r2SCAN meta-GGA gives V4CoNi4 (space group I4/mmm) a unit cell volume (Z = 2) of 207.2 Å³ and a volume per atom of 11.51 Å³.
DFT (PBEsol) gives CoCu (space group Pmma, No. 51) a volume of the unit cell (4 atoms) of 43.65 Å³.